Simulation summary

* ordered Cd0.4Hg0.4Zn0.2Se [Cm, #8], (001) plane strained biaxially by -0.75%: DFT-r2SCAN maximum distance from Cd to its first-shell neighbors 2.654 angstrom, strain component in the direction normal to (001) 0.921 %